{"compound": "ordered Hf0.75Ti0.25N", "space_group": "Pm-3m", "system": "inner-shell 2p electrons of Ti atoms, reference: titanium, in space group 194", "method": "r2SCAN meta-GGA", "initial-state component of the XPS chemical shift [eV]": 1.14}